First-principles data

Calculations on F7 Ge1 Rb3 in No. 127 with r²SCAN yield a volume of the conventional unit cell of 377.3 Å³ and a number of formula units Z of 2.
Calculations on Mg2 Mn1 S6 Sc2 in No. 12 with GGA-PBEsol yield a cell volume V (22 atoms) of 412.8 Å³ and a volume per atom of 18.76 Å³.